Calculated properties

r²SCAN predicts that the Mn₃InC(100) surface in Pm3̄m, cubic has a r2SCAN-calculated energy of nondissociative adsorption of CH₄ of -0.06 eV.